Within r²SCAN, LaFe₂Al₉ (space group I4₁/amd, #141) is found to have a ΔE_f of -0.29 eV/atom.
Within r²SCAN, Hf₂Zr₇N₁₀ (space group R-3m, #166) is found to have a volume per atom of 12.2 Å³ per atom.
Iron replacing silicon in BaSiN₂ (space group Cmce, #64) (at the allowed chemical potentials that minimize its formation energy) was studied in r²SCAN with HSE06 band edges, where its formation energy E_f of the defect with charge -4 for a Fermi level at the top of the valence band equals 14.58 eV.
Na₃AgF₇ (space group Cm, #8) was studied in r²SCAN shifted to the HSE06 gap, where its RI (long-wavelength limit) equals 1.99, its electronic contribution to the dielectric constant equals 3.97, its index of refraction at 589 nm equals 2.08, its Δn(λ → ∞) equals 0.463, its birefringence at 589 nm equals 0.381 and its direct optical absorption onset E_onset at 1 μm⁻¹ equals 1.22 eV.
Within r²SCAN, CsPuSF₂ (space group Cmcm, #63) is found to have a plasma frequency of 0.30 eV, a root-mean-square Fermi velocity of 2.60 ×10⁵ m/s, a minimum unscreened plasma frequency of 0.01 eV, a largest principal plasma frequency of 0.38 eV, a product of resistivity and electron mean free path along the most favourable axis of 924 ×10⁻¹⁶ Ω m² and a spin polarisation of the current of 100 %.
Within GGA-PBEsol, tin replacing niobium in niobium tetratelluride (space group C2/c, #15) (1 out of 6) is found to have a substitution energy E_sub of 2.34 eV.
Within r²SCAN, LiMg4Os2H13 (space group P63/mmc) is found to have an Os 5d electron count per atom (filled states) of 7.6, a mean energy of the filled osmium 5d states measured from the valence band edge of -1.46 eV, a H 1s electron count per atom (filled states) of 1.4 and a mean energy of the filled hydrogen 1s states measured from the valence band edge of -3.38 eV.
Within r²SCAN+rVV10, antimony trifluoride (space group P4/nmm, #129) is found to have an energy above the convex hull of 94 meV/atom, a cohesive energy (E_coh) of 3.78 eV/atom, a density of 3.31 g/cm³ and a formation energy E_f calculated with spin–orbit coupling (SOC) of -2.404 eV/atom. As measured, SbF3 (Ama2) has a cohesive energy of 3.66 eV per atom (heats of formation). As measured, SbF3 (orthorhombic, Ama2) has a density of 4.379 g/cm³ (294 K) and a formation enthalpy of -915.5 kJ/mol (298 K).
Within r²SCAN+rVV10, C₅H₁₂Cl₂N₄OZn (space group P-1, #2) is found to have a K_0 of 12 GPa.
Within r²SCAN with HSE06 band edges, an indium-on-strontium antisite defect in Sr₂InNbO₆ (space group P2₁/c, #14) is found to have a ZPL (h⁺ capture at q = -1) of 3.25 eV, a reorganization energy for hole capture by the q = -1 defect of 1.14 eV, an average phonon energy ⟨ħω⟩ for hole trapping at a defect of charge -1 of 43 meV, a Huang–Rhys factor (lower bound) for hole capture in the -1 charge state of 26.3, a classical barrier ΔE_b for non-radiative hole capture in the -1 charge state of 0.98 eV and an E_em (radiative h⁺ capture, initial charge -1) of 2.11 eV.
Ni₉Sb₂As (space group P4/mmm, #123) was studied in r²SCAN (remark: metallic, and in good metals electrons carry most of the heat), where its bulk-to-shear modulus ratio equals 2.90, its longitudinal wave speed c_L equals 5.31 km/s, its transverse speed of sound equals 2.58 km/s, its average elastic wave velocity v_m equals 2.90 km/s, its Debye characteristic temperature equals 375 K and its κ_L,min equals 1.1 W/(m·K).
Within r²SCAN, Ni5Ga3 on GaAs(001) is found to have an interfacial energy γ of 1.10 J m-2.
stannous pyrophosphate (space group C2/c, #15) was studied in r²SCAN+rVV10, where its energy above the convex hull equals 41 meV/atom, its cohesive energy (E_coh) equals 5.15 eV/atom, its density equals 4.19 g/cm³ and its formation energy E_f calculated with spin–orbit coupling (SOC) equals -2.053 eV/atom. In the lab, Sn2P2O7 (amorphous) shows a density of 4.009 g/cm³ (288.6 K).
Within r²SCAN, the (100) surface of UVC2 (space group Pnma) (5.5 Å film) is found to have a magnetic moment of 0.61 μ_B/atom.
Within r²SCAN, ordered Ba₀.₅Sr₀.₅Sn₂ (space group P2/m, #10) is found to have a ρλ figure of merit along the worst transport axis of 586 ×10⁻¹⁶ Ω m².
Within r²SCAN, LaMg₂SnSi (space group I4mm, #107) is found to have a volume per atom of 24.1 Å³ per atom.
The (10-11) surface of SrNi2Rh3 (space group P6/mmm) (ending in half a plane of Ni over SrRh2) was studied in r²SCAN, where its E_vac − E_F equals 3.73 eV.
Within HSE06+BSE, carbon diselenide (space group P4₂/mnm, #136) ([110]–[001] shear strain: +1.5%) is found to have an electron–hole binding energy of the lowest direct excitonic state of 2.231 eV.
Within r²SCAN+rVV10, Li₂S(110) (Fm-3m)/Cu₂GeSe₃(010) (Cc) is found to have an interfacial work of separation of 1.06 J m-2, a minimum interfacial distance of 2.33 angstrom and an interface dipole of -1.68 eV.
Within GGA-PBEsol, lead dioxide (space group Pnnm, #58) (4.5 GPa) is found to have an a-axis lattice constant of 4.887 angstrom, a b-axis lattice constant of 4.928 angstrom, a unit-cell edge length c of 3.393 angstrom, a density of 9.723 g/cm³, a mean NN distance of 2.146 angstrom and a shortest center-to-vertex distance in the Pb coordination polyhedron of 2.146 angstrom. When PbO2 (P42/mnm) at ambient pressure is measured, the density is 9.38 g/cm³ (given as specific gravity).
ScNiAs (space group F-43m, #216) was studied in GGA-PBEsol, where its hole effective mass m_h* harmonically averaged over directions equals 0.307 m₀, its Voigt–Reuss–Hill shear modulus equals 74.78 GPa, its VRH Young's modulus equals 188.2 GPa, its C11 equals 222.4 GPa and its C12 equals 83.29 GPa.
Within r²SCAN+rVV10, the MgI₂ homobilayer is found to have a work of adhesion of 0.181 J m-2, a shear-mode force constant per unit area of 8.28 GPa/nm and an interlayer gap d_gap (nucleus to nucleus) of 3.56 angstrom.
Y3FePt12 (space group P4/mmm) was studied in r²SCAN, where its ΔE_f equals -0.85 eV/atom.
Within r²SCAN, Ru₂HfSi (space group P4/mmm, #123) is found to have a volume per atom of 14.5 Å³ per atom.